Ga2GeTe [I-42d] was studied in AMSET without the carriers' screening of phonons (r2SCAN's bands fitted to HSE06's, with spin-orbit coupling), where its share of polar phonons in the pure crystal's scattering of electrons at 300 K equals 89 %, its ratio of the best axis's peak power factor with electrons at 300 K by AMSET to the worst axis's at that doping equals 1.2, its peak power factor with electrons at 300 K by AMSET along the best axis equals 9.4 μW/(cm K²), its conductivity with 10¹⁹ electrons per cm³ at 300 K by AMSET equals 2020 S/cm and its mobility with 10¹⁹ electrons per cm³ at 300 K by AMSET equals 1261 cm²/(V s).